{"formula": "K2NaZnH5", "sg": "I4/mcm", "xc": "r²SCAN", "electrons per atom (filled shells, K 3p)": 6.0, "band centre from the valence band top (filled shells, K 3p) [eV]": -12.49, "electrons per atom (filled shells, Zn 3d)": 10, "band centre from the valence band top (filled shells, Zn 3d) [eV]": -5.15, "electrons per atom (filled shells, H 1s)": 1.6, "band centre from the valence band top (filled shells, H 1s) [eV]": -1.19}
{"formula": "MgAl11", "sg": "P6/mmm", "xc": "r²SCAN", "electrons per atom (filled shells, Al 3p)": 2.1, "band centre from the Fermi level (filled shells, Al 3p) [eV]": -4.29}
{"formula": "lanthanum tantalum oxide LaTa4O12", "sg": "Im-3m", "xc": "r²SCAN", "electrons per atom (filled shells, O 2p)": 4.8, "band centre from the Fermi level (filled shells, O 2p) [eV]": -2.40}
{"formula": "ScZr3P4", "sg": "P2/c", "xc": "r²SCAN", "electrons per atom (filled shells, Sc 3d)": 1.9, "band centre from the Fermi level (filled shells, Sc 3d) [eV]": -3.36, "electrons per atom (filled shells, Zr 4d)": 3.1, "electrons per atom (filled shells, P 3p)": 3.9, "band centre from the Fermi level (filled shells, P 3p) [eV]": -3.94}